Pt6Sn2B (space group C2/m) / r2SCAN / minimum Pt–B interatomic distance: 2.08 angstrom / minimum Pt–Sn interatomic distance: 2.75 angstrom
Sr3Au2In (space group P4/mmm) / r2SCAN / minimum Sr–Au interatomic distance: 3.30 angstrom / minimum Sr–In interatomic distance: 3.51 angstrom
Y3Co6Ge5 (space group Pmmn) / r2SCAN / nearest-neighbour spacing d(Co–Co): 2.33 angstrom / minimum Co–Ge interatomic distance: 2.36 angstrom / minimum Y–Ge interatomic distance: 2.95 angstrom
KCoNpS3 (space group P21/m) / r2SCAN / minimum Co–S interatomic distance: 2.34 angstrom / minimum Np–S interatomic distance: 2.71 angstrom / minimum K–S interatomic distance: 3.26 angstrom
Li3Sc3SiS8 (space group R-3m) / r2SCAN / minimum Si–S interatomic distance: 2.35 angstrom / minimum Sc–S interatomic distance: 2.55 angstrom / minimum Li–S interatomic distance: 2.62 angstrom
Ba2TiO3(TeO3) (space group R3) / r2SCAN / minimum Ti–O interatomic distance: 1.81 angstrom / minimum Te–O interatomic distance: 1.96 angstrom / minimum Ba–O interatomic distance: 2.77 angstrom
YbAu4 (space group I4/m) / r2SCAN / nearest-neighbour spacing d(Au–Au): 2.93 angstrom / minimum Yb–Au interatomic distance: 3.00 angstrom
BaSb2 (space group P21/m) / r2SCAN+rVV10 / nearest-neighbour spacing d(Sb–Sb): 2.90 angstrom / minimum Ba–Sb interatomic distance: 3.54 angstrom